Computed values

Compound & Space group & Method & Remark & Result \\
\hline
orthorhombic LaFeO$_{3}$ & Imma & MACE-MPA-0 (machine-learned potential) & - & volume of the conventional unit cell 251.8 Å³; number of formula units Z 4 \\
trigonal CuPtF$_{6}$ & P-31c & DFT (PBEsol) & - & volume of the conventional unit cell 191.4 Å³; number of atoms in the cell 16 \\
CdMn2GeO6 & R3 & r2SCAN meta-GGA & - & volume of the conventional unit cell (hexagonal axes, 30 atoms) 323.4 Å³ \\
orthorhombic Co$_{2}$(SO$_{4}$)$_{3}$ & Pbcn & r²SCAN+U & - & volume of the conventional unit cell (68 atoms) 827.6 Å³ \\
tetragonal Rh$_{4}$CuZnGa$_{2}$ & P4/mmm & r2SCAN meta-GGA & - & volume of the conventional unit cell 106.0 Å³; number of formula units Z 1 \\
cubic BaF2 & Fm-3m & DFT (PBE) & doubtful & volume of the conventional unit cell 242.8 Å³; number of atoms in the cell 12; volume per atom 20.24 Å³ \\
tetragonal YPd$_{2}$Si$_{2}$ & I4/mmm & DFT-LDA & - & volume of the conventional unit cell 162.7 Å³; number of formula units Z 2 \\
monoclinic HfNb$_{2}$MoC$_{4}$ & P2/m & DFT (PBEsol) & - & volume of the conventional unit cell 88.30 Å³; number of atoms in the cell 8; volume per atom 11.04 Å³ \\
monoclinic InGa$_{2}$Al$_{4}$PAs$_{6}$ & Cm & GFN1-xTB (tight binding) & - & volume of the conventional unit cell (Z = 2) 633.7 Å³; volume per atom 22.63 Å³ \\
orthorhombic MoPd$_{2}$ & Immm & r2SCAN meta-GGA & - & volume of the conventional unit cell 88.80 Å³; number of atoms in the cell 6 \\
Fe3Zn & I4/mmm & DFT (PBEsol) & - & volume of the conventional unit cell (Z = 2) 93.07 Å³; volume per atom 11.63 Å³ \\
orthorhombic HoRhZn & Pnma & r2SCAN meta-GGA & - & volume of the conventional unit cell (12 atoms) 219.2 Å³ \\
Ti2SnO6 & P21/c & r²SCAN+rVV10 & - & volume of the conventional unit cell 775.4 Å³; number of atoms in the cell 72 \\
tetragonal CsFeO$_{2}$ & I-42d & r²SCAN+U+rVV10 & - & volume of the conventional unit cell 291.2 Å³; number of atoms in the cell 16 \\
hexagonal CdCu$_{6}$In & P-6m2 & r²SCAN-L & - & volume of the conventional unit cell 112.4 Å³; number of atoms in the cell 8 \\
rhombohedral RbNa$_{2}$Cu$_{3}$P$_{2}$ & R-3m & DFT (PBEsol) & - & volume of the conventional unit cell (hexagonal axes, 24 atoms) 478.1 Å³; volume per atom 19.92 Å³ \\
hexagonal Mg$_{4}$PtCuGe$_{2}$ & P-6m2 & HSE06 hybrid DFT & - & volume of the conventional unit cell (Z = 1) 141.2 Å³ \\
cubic CsCu$_{3}$Te$_{3}$ & Pm-3n & r2SCAN meta-GGA & - & volume of the conventional unit cell (Z = 2) 386.1 Å³; volume per atom 27.58 Å³ \\
tetragonal La$_{5}$Co$_{2}$Sn & I4/mcm & r2SCAN meta-GGA & - & volume of the conventional unit cell 907.8 Å³; number of formula units Z 4; volume per atom 28.37 Å³ \\
monoclinic CuCdAlSe$_{3}$ & Cm & r2SCAN meta-GGA & - & volume of the conventional unit cell (Z = 2) 285.8 Å³ \\
orthorhombic Li$_{2}$VOF$_{4}$ & Cmcm & r²SCAN+U & - & volume of the conventional unit cell 357.1 Å³; number of atoms in the cell 32 \\
cubic Gd$_{2}$IrHg & Fm-3m & r²SCAN+rVV10 & - & volume of the conventional unit cell (Z = 4) 361.4 Å³ \\
KRbCr2O3 & R-3m & DFT (PBEsol) & - & volume of the conventional unit cell (hexagonal axes) 495.5 Å³; number of formula units Z 3 \\
rhombohedral Ga$_{5}$P$_{2}$Sb$_{3}$ & R3m & PET-MAD-S 1.6 (machine-learned potential) & - & volume of the conventional unit cell (hexagonal axes) 760.2 Å³; number of formula units Z 3 \\
tetragonal GaBP$_{2}$ & P-4m2 & DFT (PBEsol) & - & volume of the conventional unit cell (Z = 2) 123.7 Å³; volume per atom 15.47 Å³ \\
cubic Cs$_{4}$KCd$_{3}$F$_{12}$ & Im-3m & r2SCAN meta-GGA & - & volume of the conventional unit cell 756.4 Å³; number of formula units Z 2 \\
hexagonal WN$_{2}$ & P-6m2 & MS1 & - & volume of the conventional unit cell (Z = 1) 28.73 Å³ \\
rhombohedral Pb$_{3}$Ge$_{3}$WO$_{12}$ & R3 & PET-OMat-S (machine-learned potential) & - & volume of the conventional unit cell (hexagonal axes) 1033 Å³; number of atoms in the cell 57 \\
monoclinic RbHS & P2$_{1}$/m & HSEsol & - & volume of the conventional unit cell (Z = 2) 153.6 Å³; volume per atom 25.59 Å³ \\
SiSn & P-6m2 & r2SCAN meta-GGA & - & volume of the conventional unit cell 108.4 Å³; number of formula units Z 2 \\
orthorhombic TaCuB$_{4}$ & Amm2 & r2SCAN meta-GGA & - & volume of the conventional unit cell 114.6 Å³; number of formula units Z 2; volume per atom 9.550 Å³ \\
cubic PbCl$_{2}$ & Fm-3m & revPBE & - & volume of the conventional unit cell 364.5 Å³; number of formula units Z 4 \\